[r²SCAN+U] KBa₂SrCrTiRu₂O₁₂ in Cmme: shear modulus = 110 GPa, modulus of elasticity in tension = 274 GPa